At the DFT (r2SCAN) level, Nb2Ru3In2 (R-3m, rhombohedral) shows an electrons per atom (filled shells, Nb 4d) of 4.0, a band centre from the Fermi level (filled shells, Nb 4d) of -2.98 eV, an electrons per atom (filled shells, Ru 4d) of 7.3, a band centre from the Fermi level (filled shells, Ru 4d) of -2.62 eV, an electrons per atom (filled shells, In 5s) of 1.0 and a band centre from the Fermi level (filled shells, In 5s) of -6.25 eV. At the DFT (r2SCAN) level, Am4Cm6O19 (Cm, monoclinic) shows an electrons per atom (filled shells, Cm 5f) of 6.9, a band centre from the Fermi level (filled shells, Cm 5f) of -1.76 eV, an electrons per atom (filled shells, O 2p) of 4.7 and a band centre from the Fermi level (filled shells, O 2p) of -3.09 eV. According to r2SCAN+rVV10, Tl4Ce3MnSe8 (R-3m) has an electrons per atom (filled shells, Tl 6s) of 1.9, a band centre from the Fermi level (filled shells, Tl 6s) of -4.74 eV, an electrons per atom (filled shells, Tl 6p) of 0.9, an electrons per atom (filled shells, Ce 5d) of 1.9, an electrons per atom (filled shells, Ce 4f) of 1.2 and a band centre from the Fermi level (filled shells, Ce 4f) of -0.46 eV. According to DFT (r2SCAN), GdMn4Al8 (I4/mmm, tetragonal) has an electrons per atom (filled shells, Gd 5d) of 2.5, a band centre from the Fermi level (filled shells, Gd 5d) of -2.37 eV, an electrons per atom (filled shells, Gd 4f) of 7.0, a band centre from the Fermi level (filled shells, Gd 4f) of -5.06 eV, an electrons per atom (filled shells, Mn 3d) of 5.8 and a band centre from the Fermi level (filled shells, Mn 3d) of -2.35 eV. According to DFT (r2SCAN), MgIn11 (P4/mmm, tetragonal) has an electrons per atom (filled shells, In 5s) of 1.3, a band centre from the Fermi level (filled shells, In 5s) of -4.60 eV, an electrons per atom (filled shells, In 5p) of 1.8 and a band centre from the Fermi level (filled shells, In 5p) of -3.50 eV. At the DFT (r2SCAN) level, ErScO2Se (P2_1/m, monoclinic) shows an electrons per atom (filled shells, Er 5d) of 1.4, a band centre from the valence band top (filled shells, Er 5d) of -3.66 eV, an electrons per atom (filled shells, Sc 3d) of 1.3, a band centre from the valence band top (filled shells, Sc 3d) of -3.61 eV, an electrons per atom (filled shells, O 2p) of 4.9 and a band centre from the valence band top (filled shells, O 2p) of -3.70 eV. According to r2SCAN+U, CaGe2VO6 (C2/c, monoclinic) has an electrons per atom (filled shells, O 2p) of 5.1 and a band centre from the valence band top (filled shells, O 2p) of -5.61 eV. According to r2SCAN+rVV10, CrSn4Se8 (R-3m, rhombohedral) has an electrons per atom (filled shells, Cr 3d) of 4.8, a band centre from the Fermi level (filled shells, Cr 3d) of -2.52 eV, an electrons per atom (filled shells, Sn 5s) of 1.5, a band centre from the Fermi level (filled shells, Sn 5s) of -7.47 eV, an electrons per atom (filled shells, Sn 5p) of 2.0 and an electrons per atom (filled shells, Se 4p) of 4.5. At the r2SCAN+rVV10 level, Ba8As4Br3Cl (R-3m, rhombohedral) shows an electrons per atom (filled shells, Ba 5p) of 6.0, a band centre from the valence band top (filled shells, Ba 5p) of -12.91 eV, an electrons per atom (filled shells, As 4s) of 1.8, a band centre from the valence band top (filled shells, As 4s) of -8.30 eV, an electrons per atom (filled shells, As 4p) of 5.0 and a band centre from the valence band top (filled shells, As 4p) of -0.36 eV. At the r2SCAN+U level, CaNiNpO6 (C2/c, monoclinic) shows an electrons per atom (filled shells, O 2p) of 4.7 and a band centre from the valence band top (filled shells, O 2p) of -2.55 eV. At the r2SCAN+rVV10 level, C15H10ClNO (P-1, triclinic) shows an electrons per atom (filled shells, C 2p) of 2.8, a band centre from the valence band top (filled shells, C 2p) of -4.65 eV, an electrons per atom (filled shells, H 1s) of 0.7, a band centre from the valence band top (filled shells, H 1s) of -5.73 eV, an electrons per atom (filled shells, O 2p) of 4.0 and a band centre from the valence band top (filled shells, O 2p) of -5.32 eV. At the r2SCAN+rVV10 level, C12H12ClNO2S3 (P-1, triclinic) shows an electrons per atom (filled shells, N 2p) of 3.7, a band centre from the valence band top (filled shells, N 2p) of -6.73 eV, an electrons per atom (filled shells, S 3p) of 3.6, a band centre from the valence band top (filled shells, S 3p) of -3.07 eV, an electrons per atom (filled shells, Cl 3p) of 5.1 and a band centre from the valence band top (filled shells, Cl 3p) of -3.70 eV.